Simulation summary

| compound | space group | case | method | remark | result |
|---|---|---|---|---|---|
| SrCa8As6 | R-3 | O on As's site | r2SCAN+rVV10 with HSE06 band edges | - | zero-phonon transition energy for hole capture by the q = 0 defect 1.44 eV; Franck–Condon shift for hole capture at charge 0 0.60 eV; average phonon energy ⟨ħω⟩ for hole trapping at a defect of charge 0 28 meV; Huang–Rhys factor S (lower bound, hole capture, q = 0) 21.4; classical hole capture barrier (q = 0) 0.29 eV; luminescence peak if a centre of charge 0 captures a hole radiatively 0.84 eV |
| Hf2S6Ti | C2/m | Cl_S, site 4i at 0.37 0 0.98 | r2SCAN+rVV10 with HSE06 band edges | further charges may be stable | zero-phonon transition energy for hole capture by the q = 0 defect 1.04 eV |
| Mg2VN3 | Cmc21 | Dy on Mg's site | r2SCAN with HSE06 band edges | further charges may be stable | zero-phonon transition energy for hole capture by the q = 0 defect 2.58 eV; Franck–Condon shift for hole capture at charge 0 0.45 eV; average phonon energy ⟨ħω⟩ for hole trapping at a defect of charge 0 82 meV; Huang–Rhys factor S (lower bound, hole capture, q = 0) 5.5; classical hole capture barrier (q = 0) 2.53 eV; luminescence peak if a centre of charge 0 captures a hole radiatively 2.13 eV |
| wakefieldite (O4VY) | - | vanadium antisite on the Y site | HSE06 | - | zero-phonon line for electron capture in charge state +1 2.86 eV; E_rel (e⁻ capture at q = +1) 0.93 eV; average phonon energy for electron capture in charge state +1 86 meV; lower bound on the HR factor for electron capture at charge +1 10.8; PL peak position for radiative electron capture by the +1 charge state 1.93 eV |
| Cl6Cs2LiSc | R-3m | Zr_Sc, site 3b at 0 0 0.5 | r2SCAN+rVV10 with HSE06 band edges | further charges may be stable | zero-phonon transition energy for hole capture by the q = 0 defect 4.02 eV; average phonon energy ⟨ħω⟩ for hole trapping at a defect of charge 0 37 meV; luminescence peak if a centre of charge 0 captures a hole radiatively 3.30 eV |
| Li4O5W | P-1 | C_O, site 2i at 0.37 0.18 0.96 | r2SCAN with HSE06 band edges | further charges may be stable | zero-phonon transition energy for hole capture by the q = -2 defect 2.92 eV; Franck–Condon shift for hole capture at charge -2 1.14 eV; average phonon energy ⟨ħω⟩ for hole trapping at a defect of charge -2 70 meV; Huang–Rhys factor S (lower bound, hole capture, q = -2) 16.4; luminescence peak if a centre of charge -2 captures a hole radiatively 1.78 eV |
| gamma-Ge3N4 | - | V_N | r2SCAN with HSE06 band edges | - | zero-phonon line for electron capture in charge state +2 2.52 eV; average phonon energy for electron capture in charge state +2 51 meV; PL peak position for radiative electron capture by the +2 charge state 1.69 eV |
| BaMgO8Si2Sr2 | P-3m1 | V_O, site 6i at 0.18 0.82 0.68 | r2SCAN with HSE06 band edges | further charges may be stable | zero-phonon line for electron capture in charge state +1 3.50 eV; E_rel (e⁻ capture at q = +1) 1.45 eV; average phonon energy for electron capture in charge state +1 68 meV; lower bound on the HR factor for electron capture at charge +1 21.3; classical barrier for nonradiative electron capture in the +1 charge state 0.72 eV; PL peak position for radiative electron capture by the +1 charge state 2.05 eV |
| BaGeO6Te | P312 | V_O | r2SCAN with HSE06 band edges | further charges may be stable | zero-phonon line for electron capture in charge state +1 2.63 eV; E_rel (e⁻ capture at q = +1) 1.43 eV; average phonon energy for electron capture in charge state +1 54 meV; lower bound on the HR factor for electron capture at charge +1 26.2; classical barrier for nonradiative electron capture in the +1 charge state 0.25 eV; PL peak position for radiative electron capture by the +1 charge state 1.20 eV |
| AlK3P2 | P-1 | P_i | r2SCAN+rVV10 with HSE06 band edges | further charges may be stable | zero-phonon line for electron capture in charge state 0 0.61 eV; E_rel (e⁻ capture at q = 0) 0.38 eV; average phonon energy for electron capture in charge state 0 40 meV; lower bound on the HR factor for electron capture at charge 0 9.5; classical barrier for nonradiative electron capture in the 0 charge state 0.04 eV |
| Cd4S3Se | Pmn2_1 | Fe_Cd, site 4b at 0.24 0.66 0.98 | r2SCAN+rVV10 with HSE06 band edges | - | zero-phonon transition energy for hole capture by the q = 0 defect 1.08 eV; Franck–Condon shift for hole capture at charge 0 0.24 eV; average phonon energy ⟨ħω⟩ for hole trapping at a defect of charge 0 32 meV; Huang–Rhys factor S (lower bound, hole capture, q = 0) 7.6; classical hole capture barrier (q = 0) 0.73 eV; luminescence peak if a centre of charge 0 captures a hole radiatively 0.84 eV |
| O9Te2V2 | P2_1/c | Si_V, site 4e at 0.29 0.54 0.26 | r2SCAN with HSE06 band edges | - | zero-phonon line for electron capture in charge state 0 2.01 eV; E_rel (e⁻ capture at q = 0) 1.09 eV; average phonon energy for electron capture in charge state 0 52 meV; PL peak position for radiative electron capture by the 0 charge state 0.92 eV; full width at half maximum of the emission band at 300 K for electron capture at charge 0 0.64 eV |
| O3SnSr | Imma | Al_Sn | r2SCAN with HSE06 band edges | further charges may be stable; The perfect crystal gains by a distortion that a defect or a carrier set off in another calculation, so it is probably unstable at 0 K, and these numbers are for the undistorted form | zero-phonon line for electron capture in charge state 0 2.42 eV; E_rel (e⁻ capture at q = 0) 1.01 eV; average phonon energy for electron capture in charge state 0 54 meV; lower bound on the HR factor for electron capture at charge 0 18.6; classical barrier for nonradiative electron capture in the 0 charge state 0.49 eV; PL peak position for radiative electron capture by the 0 charge state 1.41 eV |
| rhombohedral BaO3Ti | R3m | O_i | DD-RSH-CAM | - | zero-phonon line for electron capture in charge state +1 3.67 eV; E_rel (e⁻ capture at q = +1) 1.33 eV; average phonon energy for electron capture in charge state +1 115 meV; lower bound on the HR factor for electron capture at charge +1 11.6; classical barrier for nonradiative electron capture in the +1 charge state 1.03 eV; PL peak position for radiative electron capture by the +1 charge state 2.34 eV |
| GeS7Sb4 | P2_1/m | Ni_Ge | r2SCAN+rVV10 with HSE06 band edges | further charges may be stable | zero-phonon transition energy for hole capture by the q = -1 defect 1.02 eV; Franck–Condon shift for hole capture at charge -1 0.83 eV; average phonon energy ⟨ħω⟩ for hole trapping at a defect of charge -1 13 meV; Huang–Rhys factor S (lower bound, hole capture, q = -1) 63.9; classical hole capture barrier (q = -1) 0.01 eV |
| AlAuSe2 | Ibam | Si_Al | r2SCAN+rVV10 with HSE06 band edges | - | zero-phonon transition energy for hole capture by the q = 0 defect 1.20 eV; Franck–Condon shift for hole capture at charge 0 0.56 eV; average phonon energy ⟨ħω⟩ for hole trapping at a defect of charge 0 19 meV; Huang–Rhys factor S (lower bound, hole capture, q = 0) 29.4; classical hole capture barrier (q = 0) 0.18 eV; luminescence peak if a centre of charge 0 captures a hole radiatively 0.64 eV |
| NASICON-type O12P3RbZr2 | - | V_Rb | r2SCAN with HSE06 band edges | further charges may be stable | zero-phonon line for electron capture in charge state 0 5.12 eV; E_rel (e⁻ capture at q = 0) 1.46 eV; average phonon energy for electron capture in charge state 0 77 meV; lower bound on the HR factor for electron capture at charge 0 19.0; classical barrier for nonradiative electron capture in the 0 charge state 2.29 eV; PL peak position for radiative electron capture by the 0 charge state 3.66 eV |
| Sr4Ta2O9 | P63/m | interstitial O | r2SCAN with HSE06 band edges | further charges may be stable | zero-phonon line for electron capture in charge state -1 3.30 eV; E_rel (e⁻ capture at q = -1) 1.60 eV; PL peak position for radiative electron capture by the -1 charge state 1.70 eV; full width at half maximum of the emission band at 300 K for electron capture at charge -1 0.79 eV |
| defect chalcopyrite Ga2Te4Zn | - | Cr_Zn | r2SCAN+rVV10 with HSE06 band edges | further charges may be stable | zero-phonon transition energy for hole capture by the q = -1 defect 0.98 eV; Franck–Condon shift for hole capture at charge -1 0.10 eV; luminescence peak if a centre of charge -1 captures a hole radiatively 0.87 eV; PL band width W(300 K) for hole capture by the -1 state 0.17 eV |
| CaO6Sr2W | I4/m | Sr_Ca | r2SCAN with HSE06 band edges | The perfect crystal gains by a distortion that a defect or a carrier set off in another calculation, so it is probably unstable at 0 K, and these numbers are for the undistorted form | zero-phonon line for electron capture in charge state +1 3.28 eV; E_rel (e⁻ capture at q = +1) 1.41 eV; average phonon energy for electron capture in charge state +1 49 meV; classical barrier for nonradiative electron capture in the +1 charge state 0.61 eV; PL peak position for radiative electron capture by the +1 charge state 1.86 eV; full width at half maximum of the emission band at 300 K for electron capture at charge +1 0.72 eV |
| As4CdMgSn2 | I-4 | V_Sn, site 2d at 0 0.5 0.75 | r2SCAN+rVV10 with HSE06 band edges | - | zero-phonon line for electron capture in charge state +2 0.57 eV; E_rel (e⁻ capture at q = +2) 0.49 eV; average phonon energy for electron capture in charge state +2 13 meV; lower bound on the HR factor for electron capture at charge +2 37.1; classical barrier for nonradiative electron capture in the +2 charge state 0.00 eV |
| BaC2MgO6 | R-3 | Li_Mg | r2SCAN with HSE06 band edges | further charges may be stable | zero-phonon line for electron capture in charge state 0 4.82 eV; E_rel (e⁻ capture at q = 0) 1.30 eV; average phonon energy for electron capture in charge state 0 84 meV; classical barrier for nonradiative electron capture in the 0 charge state 2.37 eV; PL peak position for radiative electron capture by the 0 charge state 3.52 eV; full width at half maximum of the emission band at 300 K for electron capture at charge 0 0.81 eV |
| K3P6N11 | P4132 | interstitial K | r2SCAN with HSE06 band edges | - | zero-phonon transition energy for hole capture by the q = 0 defect 4.96 eV; Franck–Condon shift for hole capture at charge 0 0.35 eV; luminescence peak if a centre of charge 0 captures a hole radiatively 4.61 eV; PL band width W(300 K) for hole capture by the 0 state 0.32 eV |
| C22H14 | P2_1 | B_C, site 2a at 0.18 0.66 0.23 | r2SCAN+rVV10 with HSE06 band edges | - | zero-phonon line for electron capture in charge state 0 1.84 eV; E_rel (e⁻ capture at q = 0) 0.11 eV; average phonon energy for electron capture in charge state 0 144 meV; lower bound on the HR factor for electron capture at charge 0 0.7; classical barrier for nonradiative electron capture in the 0 charge state 7.09 eV; PL peak position for radiative electron capture by the 0 charge state 1.73 eV |